Calculated properties

| crystal | space group | method | result |
|---|---|---|---|
| Sr6Bi3O2 | #139 | r²SCAN+rVV10 | per-axis rms displacement of Sr atoms from equilibrium at 298 K 0.107 Å; per-axis rms displacement of Bi atoms from equilibrium at 298 K 0.105 Å; per-axis rms displacement of O atoms from equilibrium at 298 K 0.101 Å |
| V3GeC | #63 | r2SCAN meta-GGA | per-axis rms displacement of V atoms from equilibrium at 298 K 0.063 Å; per-axis rms displacement of Ge atoms from equilibrium at 298 K 0.063 Å; per-axis rms displacement of C atoms from equilibrium at 298 K 0.064 Å |
| Sc4SiSe3 | #139 | r2SCAN meta-GGA | per-axis rms displacement of Sc atoms from equilibrium at 298 K 0.087 Å; per-axis rms displacement of Si atoms from equilibrium at 298 K 0.077 Å; per-axis rms displacement of Se atoms from equilibrium at 298 K 0.078 Å |
| CsCl-type LaHg | Pm-3m | r2SCAN meta-GGA | per-axis rms displacement of La atoms from equilibrium at 298 K 0.139 Å; per-axis rms displacement of Hg atoms from equilibrium at 298 K 0.167 Å |